Simulation summary

Calculations on rhombohedral Ca3FeRhO6 [R-3c] with DFT-r2SCAN yield a net magnetic moment of 0.00 μB per formula unit.